compound	theory	log₁₀ τ_SRH [s]
Li–O pair in the 400 nm Ga18In18N36 layer doped at 1×10¹⁷ cm⁻³	HSE06 multiphonon and radiative capture in SRH statistics	-9.39